KCuV2O6 (#15) | r2SCAN | net magnetic moment: 0.00 μB per formula unit